Ir3OsY2 in R-3m was studied in r²SCAN, where its magnetic moment equals 0.00 μB/formula unit.

FeGa2Sc in Cmcm was studied in r²SCAN, where its magnetic moment equals 2.19 μB/formula unit.

Within r2SCANh, Al3BiGa12P16 in I-43m is found to have a magnetic moment of 0.00 μB/formula unit.

F6Pb2RbTl in Amm2 was studied in r²SCAN, where its magnetic moment equals 0.00 μB/formula unit.

Within r²SCAN, Ca2HfO6Ru in P4/mmm (remark: doubtful; another spin order may be lower) is found to have a magnetic moment of 2.04 μB/formula unit.

Within r²SCAN, AgLaO6Tc2 in Pmma is found to have a magnetic moment of 0.00 μB/formula unit.

alpha-MnMoO4 was studied in r²SCAN, where its magnetic moment equals 0.00 μB/formula unit.

CoCsF6Zn in Imma was studied in r²SCAN, where its magnetic moment equals 0.00 μB/formula unit.

Within r2SCAN+rVV10, AuNpSrTe3 in Cmcm is found to have a magnetic moment of 0.00 μB/formula unit.

AlB2ClH12Sr2 in C2221 was studied in r²SCAN, where its magnetic moment equals 0.00 μB/formula unit.

Within r2SCAN+rVV10, Cd4MgTe5 in I-4 is found to have a magnetic moment of 0.00 μB/formula unit.

cotunnite-type Cl2Sn in Pnma was studied in optB86b-vdW, where its magnetic moment equals 0.00 μB/formula unit.

Ag2Ba2Se3 in C2/m was studied in r2SCAN+rVV10, where its magnetic moment equals 0.00 μB/formula unit.

Within HSE06, Ba3FeNb2O9 in P-3m1 (remark: other calculations of this phase find no net moment) is found to have a magnetic moment of 4.00 μB/formula unit.

Within r2SCAN+rVV10, Ag2Cl3Cs in Immm is found to have a magnetic moment of 0.00 μB/formula unit.

Cl3CuH4N in P222 was studied in r2SCAN+rVV10, where its magnetic moment equals 0.00 μB/formula unit.

CuLaMgTe3 in Cmcm was studied in r2SCAN+rVV10, where its magnetic moment equals 0.00 μB/formula unit.

CuLaSb2 in P4/nmm was studied in r²SCAN, where its magnetic moment equals 0.00 μB/formula unit.

Sc3Mo4N8 in P63/mmc was studied in r²SCAN, where its magnetic moment equals 0.00 μB/formula unit.

Within r²SCAN, B4Mn2Nb in Immm is found to have a magnetic moment of 4.68 μB/formula unit.

Within r2SCAN+rVV10, K2NiF4-type Ca2O4Si is found to have a magnetic moment of 0.00 μB/formula unit.

PbSn3Te4 in Pm-3m was studied in r2SCAN+rVV10, where its magnetic moment equals 0.00 μB/formula unit.

Cr2AlNbTe6 in R3 was studied in HSE06 (remark: another spin order may be lower), where its magnetic moment equals 3.93 μB/formula unit.

RbCeBe2Cl8 in R-3 was studied in r2SCAN+U, where its magnetic moment equals 1.00 μB/formula unit.